Computed values

We ran r2SCAN shifted to the HSE06 gap+SOC on Bi2CdO2Se2 [P4_2/nmc, tetragonal] and found that its computed onset above band gap is 0.31 eV, its onset of direct absorption at 10 per μm is 2.29 eV, its direct absorption at 589 nm is 3.9 per μm and its efficiency of an ideal solar cell 0.5 μm thick by direct absorption is 21.9 %.

When CaFe2AmO6 [P2_1, monoclinic] is calculated with r2SCAN+U shifted to the HSE06 gap, the computed onset above band gap is 0.05 eV, the onset of direct absorption at 10 per μm is 2.53 eV, the direct absorption at 589 nm is 0.00 per μm and the efficiency of an ideal solar cell 0.5 μm thick by direct absorption is 16.8 %.

We ran r2SCAN shifted to the HSE06 gap on Na3Ca3GaP4 [P63mc] and found that its computed onset above band gap is 0.31 eV, its onset of direct absorption at 10 per μm is 2.94 eV, its direct absorption at 589 nm is 1.6 per μm and its efficiency of an ideal solar cell 0.5 μm thick by direct absorption is 22.6 %.

When RbZnIn2Br5 [I4/mcm, tetragonal] is calculated with r2SCAN+rVV10 shifted to the HSE06 gap, the computed onset above band gap is 0.02 eV, the onset of direct absorption at 10 per μm is 3.57 eV, the direct absorption at 589 nm is 0.00 per μm and the efficiency of an ideal solar cell 0.5 μm thick by direct absorption is 7.5 %.